Task: estimate the PBE result for FeNiBeSi (P4/nmm, No. 129).
Answer: formation energy -0.51 eV per atom

Task: estimate the PBEsol result for CsSnBrI₂ perovskite (P4/mmm, No. 123) (+1.5% biaxial strain in the (001) plane) (remark: doubtful).
Answer: energy relative to the unstrained cell 2.805 meV/atom

Q: What does GW (G0W0@PBEsol) give for antifluorite Na2Se (Fm-3m)?
A: The calculated band gap is 3.64 eV.

Task: estimate the r2SCAN result for Ni₃V₃S₈ (Cm, No. 8).
Answer: density 4.42 g/cm³, energy above competing phases 31 meV/atom, cohesive energy 4.55 eV/atom and states at Fermi level 0.23 per eV per atom

Task: estimate the r²SCAN+rVV10 result for K₄MgCl₆ (R3̄c, No. 167).
Answer: net magnetic moment 0.00 μB per atom

Q: What does PBE give for the (100) surface of Ir2Si (Fm-3m)?
A: The surface energy is 2.09 J/m².

Q: What does r2SCAN give for AgIn₂S₃Br (Imm2, No. 44)?
A: The net magnetic moment is 0.00 μB per atom.

Task: estimate the r2SCAN result for SrB₄O₇ (Fmm2, No. 42).
Answer: density 4.05 g/cm³, energy above competing phases 70 meV/atom and cohesive energy 6.62 eV/atom
As measured, SrB4O7 (orthorhombic, Pmn21) has a density of 4.01 g/cm³ (single crystal).

Task: estimate the r²SCAN+rVV10 result for chalcopyrite CdSnAs₂ (I4̄2d, No. 122).
Answer: formation energy -0.18 eV per atom
In the lab, it shows a formation enthalpy of -60.7 kJ/mol.

Q: What does LDA give for CdTe?
A: The shear modulus (Hill average) is 15.03 GPa, the Young's modulus (Hill average) is 40.68 GPa, the elastic constant C11 is 58.34 GPa, the elastic constant C12 is 40.18 GPa, the elastic constant C44 is 21.07 GPa and the Poisson's ratio (Hill average) is 0.353.
In experiments on it, the shear modulus is 14 GPa (polycrystal, 298 K), the Young's modulus is 36.5 GPa, the C11 is 53.5 GPa (cubic), the C12 is 36.7 GPa (cubic), the C44 is 20.18 GPa (zinc blende, 298 K) and the Poisson's ratio is 0.41 (zincblende).

Task: estimate the LDA result for Ga₂AlP₂N (I4̄m2, No. 119).
Answer: calculated smallest direct gap 0.630 eV

Q: What does PBEsol give for NaYS₂ (R3̄m, No. 166) (at 2 GPa)?
A: The elastic constant C33 is 78.73 GPa, the elastic constant C44 is 33.94 GPa, the Poisson's ratio (Hill average) is 0.243, the longitudinal speed of sound in a polycrystal is 5.547 km/s, the transverse speed of sound in a polycrystal is 3.232 km/s and the elastic Debye temperature is 385.5 K.